TiCo4Pt (F-43m) by EAM (force field) -> cell volume V (24 atoms) 301.8 Å³
BaMg2Ag4 (I4/mmm) by r2SCAN -> cell volume V 313.9 Å³, number of formula units Z 2, volume per atom 22.42 Å³
Ba3Se2Cl2 (R-3m) by r2SCAN -> cell volume V (hexagonal axes, 21 atoms) 737.1 Å³, volume per atom 35.10 Å³
LaZnAl (Imm2) by r2SCAN -> cell volume V 276.2 Å³, number of atoms in the cell 12, volume per atom 23.02 Å³
ThSi2-type barium digermanide by r2SCAN -> cell volume V 338.3 Å³, number of formula units Z 4
Ta3Al4 (Immm) by PBEsol -> cell volume V 225.8 Å³, number of formula units Z 2, volume per atom 16.13 Å³
rhombohedral GeSi10Sn3 (R3m) by r2SCAN -> cell volume V (hexagonal axes, 42 atoms) 973.0 Å³
hexagonal HfRhGe (hafnium rhodium germanide) (P-62m) by r2SCAN -> cell volume V 146.7 Å³, number of formula units Z 3